Task: estimate the revPBE result for LiZnP (F-43m).
Answer: ΔEf -0.56 eV/atom

Q: What does PET-MAD-S 1.6 (machine-learned potential) give for ordered CuAl₀.₅Ga₀.₅I₄ (C2, No. 5)?
A: The ΔEf is -0.70 eV/atom.

Task: estimate the HSE06 result for AgAl₂InO₄ (P6̄m2, No. 187) (remark: doubtful: it includes the strain energy of another functional's geometry).
Answer: ΔEf -2.16 eV/atom

Q: What does r2SCAN+U give for CrFe₂O₄ (P4₁, No. 76)?
A: The ΔEf is -1.90 eV/atom.

In experiments on Al2Sc (Fd-3m), the formation enthalpy is -141.6 kJ/mol, or -0.4892 eV/atom (reaction calorimetry).
Q: What does vdW-DF2 give for C15 Al₂Sc?
A: The ΔEf is -0.48 eV/atom.

Task: estimate the r2SCAN result for Ge₂Li₄N₆Sr₃ (C2/m, No. 12).
Answer: ΔEf -0.73 eV/atom

Task: estimate the r2SCAN+rVV10 result for MgNb₂S₆Ta (P6₃22, No. 182) (without spin polarization).
Answer: ΔEf -1.43 eV/atom

Q: What does SevenNet-l3i5 (machine-learned potential) give for C₄Si₂TaTi₅ (P3m1, No. 156)?
A: The ΔEf is -0.86 eV/atom.

Experimentally, HgSe (F-43m) has a formation enthalpy of -10.4 kcal/mol (298 K).
Q: What does LDA give for HgSe (P6₃/mmc, No. 194)?
A: The ΔEf is -0.11 eV/atom.

Task: estimate the r2SCAN result for AuAsTeO6 (P-31c).
Answer: ΔEf -0.78 eV/atom

Q: What does PBEsol give for BaGa₂Ir (P6₃/mmc, No. 194)?
A: The ΔEf is -0.48 eV/atom.

Task: estimate the r2SCAN+rVV10 result for Al₂CdCl₈ (Pc, No. 7).
Answer: ΔEf -1.72 eV/atom

Q: What does RPA@r2SCAN give for AlNaS₂ (P3̄m1, No. 164)?
A: The ΔEf is -1.54 eV/atom.

Q: What does r2SCAN give for Na3Li2Co3N3 (P-62m)?
A: The ΔEf is -0.22 eV/atom.

In experiments on NiSe (phase not stated), the formation enthalpy is -74.893 kJ/mol, or -0.38811 eV/atom.
Q: What does r2SCAN give for NiSe (R3m, No. 160)?
A: The ΔEf is -0.34 eV/atom.

Task: estimate the PBEsol+D3(BJ) result for NOBr (Pnma) (remark: doubtful: it includes the strain energy of another functional's geometry).
Answer: ΔEf -0.14 eV/atom

Q: What does HSE06+D3 give for Bi3AsO6 (P-1)?
A: The ΔEf is -1.18 eV/atom.

Q: What does OFR2 give for ordered MoAs₀.₅P₀.₅ (Pmm2, No. 25) (3/3 superlattice) (remark: doubtful: it includes the strain energy of another functional's geometry)?
A: The ΔEf is -0.46 eV/atom.

Q: What does WC give for O₄PtSn (Fdd2, No. 43)?
A: The ΔEf is -1.10 eV/atom.

Q: What does r2SCAN give for AgCu₅P (P4/mmm, No. 123)?
A: The ΔEf is 0.02 eV/atom.

Q: What does SOGGA give for CaLa₃Te₄ (P6₃/mmc, No. 194) (remark: doubtful: it includes the strain energy of another functional's geometry)?
A: The ΔEf is -1.52 eV/atom.

Task: estimate the r2SCAN result for C₂S₃Sc₅ (R3̄m, No. 166).
Answer: ΔEf -1.67 eV/atom

Task: estimate the r2SCAN+U, corrected for spin-orbit coupling result for Ba3NiTa2O9 (P-3m1).
Answer: ΔEf -3.14 eV/atom

Q: What does r2SCAN give for CLa₄SbSn (Cmcm, No. 63)?
A: The ΔEf is -0.82 eV/atom.

Q: What does r2SCAN give for C₂In₂Ta₃ (P3̄m1, No. 164)?
A: The ΔEf is -0.47 eV/atom.

Q: What does HSE06 give for Ca₂N₂Pt (I4/mmm, No. 139) (remark: doubtful: it includes the strain energy of another functional's geometry)?
A: The ΔEf is -0.57 eV/atom.

Q: What does r2SCAN give for BaScZn4 (Pmmm)?
A: The ΔEf is -0.20 eV/atom.

When NiMoO4 (C2/m) is measured, the formation enthalpy is -251.3 kcal/mol, or -1.816 eV/atom (298 K).
Task: estimate the r2SCAN+U result for wolframite-type NiMoO4 (P2/c).
Answer: ΔEf -1.74 eV/atom

Q: What does MACE-MPA-0 (machine-learned potential) give for ordered Sn₀.₂₅Ge₀.₅Si₀.₂₅S₂ (P4̄, No. 81)?
A: The ΔEf is -0.40 eV/atom.

Task: estimate the r2SCAN+SOC result for AlCuSc₂ (Amm2, No. 38).
Answer: ΔEf -0.34 eV/atom

Task: estimate the r2SCAN result for CdSb₂ (Pa3̄, No. 205).
Answer: ΔEf 0.14 eV/atom

Q: What does r2SCAN give for MnZr₃ (Cmcm, No. 63)?
A: The ΔEf is 0.01 eV/atom.